DFT results

According to r2SCAN, K(F2)2(HF2) (C2/m) has an effective mass of holes at 10° to the c-axis of 6.0 m₀, a m$_{h}$* along b of 17 m₀ and a valence-band hole effective mass at an angle of 10° to the reciprocal axis a* of 18 m₀. At the r2SCAN level, LaCH (C2/m) shows a V$_{zz}$ at the H nucleus of -0.13 ×10²¹ V/m², a H-site field-gradient asymmetry parameter of 0.59, a magnitude of the H quadrupole coupling constant of 0.0086 MHz and a highest nuclear quadrupole resonance frequency of hydrogen of 0.0078 MHz.